DFT results

According to LDA, ZrTi2VSi4 (Pmmm) (at 12 GPa) has an atomic volume of 13.3 Å3/atom.